First-principles data

r2SCAN meta-GGA predicts that the (131) surface of SmCoGe2 (space group Cmcm) has a r2SCAN molecular adsorption energy of CH4 of -0.22 eV.

r2SCAN meta-GGA predicts that a (0001)-oriented LiPPr surface (space group P63/mmc) has a r2SCAN molecular adsorption energy of CH4 of -0.14 eV.